Formula, Symmetry, System, Method, Remark, Result
Ba2ZnSbS5, "Cmc2_1, No. 36", -, r²SCAN+rVV10, -, 5p orbital population per Sb atom (occupied states) 2.4; 3p orbital population per S atom (occupied states) 5.1; EF-referenced center of mass of the occupied S 3p partial DOS -2.34 eV
Mo (110) deposited on LiNbO3 (11−20) (lithium niobate type), -, -, r²SCAN+rVV10 with HSE06 band edges, -, Schottky barrier height for electrons 0.944 eV
glassy S0.64Ge0.26Se0.1, -, -, r2SCAN meta-GGA, a learned potential made the glass, dielectric constant κ (static) 5.572
V2OS3, Cc, -, r²SCAN+rVV10, the magnetic order is undecided, "highest magnetic moment on any atom 0.90 μB; spontaneous magnetization 0.17 T; abs((N_↑ − N_↓)/(N_↑ + N_↓)) at EF 32 %; lowest energy among non-FM spin configurations, referenced to FM -1 meV per magnetic atom"
ν-DyBO3, P-1, at 300 K, r2SCAN meta-GGA, -, lattice thermal conductivity along the a axis within a single 100 nm grain 2.7 W/mK; b-axis κph within one 100 nm crystallite 2.6 W/mK; lattice thermal conductivity κL of an individual 100 nm crystallite along the c axis 2.7 W/mK
Au2BrI, "P-42_1m, No. 113", -1% uniaxial strain along [110], r²SCAN+D3(BJ), -, strain energy Es 0.183 meV atom⁻¹; longitudinal stress in uniaxial tension (+) or compression (−) -0.202 GPa
Ca3Pt2Bi3, "Cmcm, No. 63", -, r²SCAN+rVV10, -, Ca 3d partial density of states at the Fermi level per eV per Ca atom 0.18; Pt 5d partial density of states at the Fermi level per eV per Pt atom 0.26; Bi 6s partial density of states at the Fermi level per eV per Bi atom 0.028; Bi 6p partial density of states at the Fermi level per eV per Bi atom 0.36
BiIn2S4, Imma, -, r²SCAN+rVV10, -, compression modulus 61 GPa
CaAl2Ge2O8, "P-3, No. 147", at 300 K, r2SCAN meta-GGA, -, phononic part of the thermal conductivity for heat flow along the crystallographic a axis 7.1 W/mK; b-axis lattice thermal conductivity 7.1 W/mK; lattice thermal conductivity κl in the c direction 4.9 W/mK
SrAg10Al2, "Fmmm, No. 69", -, r2SCAN meta-GGA, -, density of electronic states at εF 0.27 per eV per atom
La2N, "P-3m1, No. 164", -, r²SCAN+rVV10, -, formation energy per atom -1.0 eV per atom
CaMnO2, "P4/mmm, No. 123", 1 + 1 superlattice, HSE06 hybrid DFT, not the ground state, highest spin magnetic moment among all atomic sites 4.593 μB